## Ru2GaP (P4/mmm)
DFT-r2SCAN results
per-atom electron population of the occupied Ru(4d) states: 7.4
Ru 4d-band center vs. EF (occupied states): -3.11 eV
per-atom electron population of the occupied Ga(4s) states: 1.0
Ga 4s-band center vs. EF (occupied states): -8.14 eV
per-atom electron population of the occupied Ga(4p) states: 2.1
Ga 4p-band center vs. EF (occupied states): -4.82 eV